Simulation summary

r2SCAN+U predicts that LaCu₃Pd₄O₁₂ (Im-3) has a minimum copper–oxygen bond distance d_min of 1.94 Å, a minimum palladium–oxygen bond distance d_min of 2.02 Å and a minimum lanthanum–oxygen bond distance d_min of 2.64 Å.

r2SCAN meta-GGA predicts that SrAl₂GeO₆ (C2/c) has a minimum germanium–oxygen bond distance d_min of 1.73 Å, a minimum aluminum–oxygen bond distance d_min of 1.75 Å and a minimum strontium–oxygen bond distance d_min of 2.49 Å.

r2SCAN meta-GGA gives Mg₂Pd₃Bi₂ (R3m) a minimum magnesium–palladium bond distance d_min of 2.78 Å and a minimum palladium–bismuth bond distance d_min of 2.79 Å.

r2SCAN+rVV10 predicts that Ti3OsSe8 (C2/m) has a minimum osmium–selenium bond distance d_min of 2.52 Å and a minimum titanium–selenium bond distance d_min of 2.54 Å.

r2SCAN meta-GGA predicts that Mg₂Ag₅Ga₅ (C2/m) has a minimum silver–gallium bond distance d_min of 2.83 Å and a minimum magnesium–silver bond distance d_min of 2.87 Å.

r2SCAN meta-GGA gives BaRh₂Si₉ (C2/c) a nearest-neighbour spacing d(Si–Si) of 2.35 Å, a minimum rhodium–silicon bond distance d_min of 2.40 Å and a minimum barium–silicon bond distance d_min of 3.28 Å.

r2SCAN+rVV10 gives CaMgSe₂ (Cmcm) a minimum magnesium–selenium bond distance d_min of 2.53 Å and a minimum calcium–selenium bond distance d_min of 2.82 Å.

r2SCAN meta-GGA gives RbK2HoV2O8 (P-3m1) a minimum vanadium–oxygen bond distance d_min of 1.65 Å, a minimum holmium–oxygen bond distance d_min of 2.23 Å, a minimum potassium–oxygen bond distance d_min of 2.60 Å and a minimum rubidium–oxygen bond distance d_min of 3.07 Å.

r2SCAN+U+rVV10 predicts that NiPuCl₆ (C2/m) has a minimum nickel–chlorine bond distance d_min of 2.40 Å and a minimum plutonium–chlorine bond distance d_min of 2.58 Å.

r2SCAN meta-GGA predicts that KNaLaNbO5 (P4/nmm) has a minimum niobium–oxygen bond distance d_min of 1.83 Å, a minimum sodium–oxygen bond distance d_min of 2.25 Å, a minimum lanthanum–oxygen bond distance d_min of 2.52 Å and a minimum potassium–oxygen bond distance d_min of 2.91 Å.

r2SCAN meta-GGA gives CrMnCoSi (F-43m) a minimum chromium–cobalt bond distance d_min of 2.44 Å, a minimum chromium–manganese bond distance d_min of 2.44 Å and a minimum manganese–silicon bond distance d_min of 2.44 Å.

r2SCAN meta-GGA predicts that LiIrF₅ (C2/c) has a minimum lithium–fluorine bond distance d_min of 1.88 Å and a minimum iridium–fluorine bond distance d_min of 1.91 Å.

r2SCAN+rVV10 gives YCI (C2/m) a nearest-neighbour spacing d(C–C) of 1.32 Å, a minimum yttrium–carbon bond distance d_min of 2.34 Å and a minimum yttrium–iodine bond distance d_min of 3.09 Å.

r2SCAN meta-GGA predicts that Rb₂IrNb₃O₁₂ (R-3m) has a minimum iridium–oxygen bond distance d_min of 1.88 Å, a minimum niobium–oxygen bond distance d_min of 1.96 Å and a minimum rubidium–oxygen bond distance d_min of 3.16 Å.

r2SCAN+U predicts that Sr6FeRu2O12 (C2/m) has a minimum ruthenium–oxygen bond distance d_min of 1.94 Å, a minimum iron–oxygen bond distance d_min of 1.99 Å and a minimum strontium–oxygen bond distance d_min of 2.42 Å.

r2SCAN+rVV10 predicts that NpSeBr (Pmmn) has a minimum neptunium–bromine bond distance d_min of 2.91 Å and a minimum neptunium–selenium bond distance d_min of 2.92 Å.